DFT results

At the HSE06+D3 level, MgSe (space group P4/nmm) shows a volume of the unit cell of 94.39 Å³ and a number of formula units Z of 2.

At the r2SCAN+D3(BJ) level, tetragonal Ba2I3Br (space group P-4m2) shows a conventional cell volume of 268.9 Å³ and a number of formula units Z of 1.

At the DFT (r2SCAN) level, orthorhombic Y2Pd5Ga5 (space group Pmmm) shows a cell volume V of 208.4 Å³ and a number of formula units Z of 1.

At the PBE+U level, Sr4HfCr3O12 (space group Cmmm) shows a unit cell volume (Z = 2) of 493.2 Å³.

According to SevenNet-0 (machine-learned potential), AgAlSe2 (space group P-4m2) has a unit cell volume (Z = 1) of 101.5 Å³.

According to r2SCAN+D3(BJ), monoclinic BaBiF6 (space group C2/m) has a volume of the unit cell (Z = 2) of 256.9 Å³.

According to DFT (r2SCAN), tetragonal Rh2FeAl (space group P4/mmm) has a cell volume (Z = 1) of 53.20 Å³ and a volume per atom of 13.30 Å³.

According to DFT-PBEsol, orthorhombic calcium hydride fluoride (space group Pmc2_1) has a cell volume of 142.4 Å³, a number of formula units Z of 4 and a volume per atom of 11.87 Å³.

According to RPBE, cubic rubidium borohydride (space group F-43m) has a unit cell volume of 389.5 Å³ and a number of formula units Z of 4.

At the DFT-PBE level, tetragonal KOsNBr4 (space group P4/nmm) shows a unit cell volume of 535.9 Å³, a number of formula units Z of 2 and a volume per atom of 38.28 Å³.

At the DFT (r2SCAN) level, monoclinic Y5Se2 (space group C2/c) shows a cell volume of 785.1 Å³ and a number of formula units Z of 4.

At the DFT (r2SCAN) level, CaPt3Ge2 (space group C2/m) shows a unit cell volume (Z = 6) of 640.1 Å³.

At the DFT (r2SCAN) level, orthorhombic CaSi2S5 (space group Cmce) shows a unit cell volume of 1592 Å³, a number of atoms in the cell of 64 and a volume per atom of 24.88 Å³.

At the DFT-PBE level, Hf2TaNbC4 (space group P4/mmm) shows a volume of the unit cell of 94.89 Å³ and a number of atoms in the cell of 8.

At the MACE-MPA-0 (machine-learned potential) level, monoclinic calcium selenite (space group P2_1/c) shows a unit cell volume (20 atoms) of 301.1 Å³ and a volume per atom of 15.06 Å³.

According to DFT-PBEsol, orthorhombic K2TaVO6 (space group Amm2) has a unit cell volume of 245.8 Å³, a number of atoms in the cell of 20 and a volume per atom of 12.29 Å³.

According to DFT (r2SCAN), monoclinic sodium hydrosulfide (space group P2_1/m) has a cell volume V of 101.9 Å³ and a number of atoms in the cell of 6.

At the AM05 level, hexagonal Mg3Pt2AuGa3 (space group P-62m) shows a unit-cell volume (Z = 1) of 154.0 Å³ and a volume per atom of 17.11 Å³.

According to SevenNet-l3i5 (machine-learned potential), cubic MgAgZnPb (space group F-43m) has a unit cell volume (16 atoms) of 352.5 Å³.

According to hybrid DFT (HSE06), ErZnAsO (space group P4/nmm) has a volume of the unit cell (8 atoms) of 135.5 Å³ and a volume per atom of 16.94 Å³.

According to AM05, YO2 (space group Amm2) has a conventional cell volume of 150.7 Å³, a number of atoms in the cell of 12 and a volume per atom of 12.56 Å³.

According to DFT (r2SCAN), orthorhombic CuMgVO4 (space group Cmcm) has a volume of the unit cell of 307.2 Å³ and a number of formula units Z of 4.

According to r2SCAN+D3, triclinic Ca(ClO4)2·4H2O (space group P-1) has a unit cell volume of 472.9 Å³ and a number of formula units Z of 2.

At the HSE06+D3 level, rock-salt strontium sulfide (space group Fm-3m) shows a unit cell volume of 209.2 Å³, a number of formula units Z of 4 and a volume per atom of 26.15 Å³.